Computed values

orthorhombic La₂Pd₅Cu₅ in Pmmm | r²SCAN | incompressibility 126 GPa
trigonal Ca₂RuZn₆ in P-3m1 | r²SCAN | incompressibility 70 GPa
monoclinic Y₆BiP₃S₂ in C2/m | r²SCAN | incompressibility 84 GPa
Mn3O4 in I41/amd | LDA | incompressibility 227 GPa; vs observed: bulk modulus 137.4 GPa